First-principles data

MgCdTe₂ (#38), at 300 kelvin
functional: r²SCAN+rVV10
Λ_median of heat-carrying phonons: 51 nm
median v_g of heat-carrying phonons: 1.3 km s⁻¹
median phonon scattering time for heat-carrying modes: 41 ps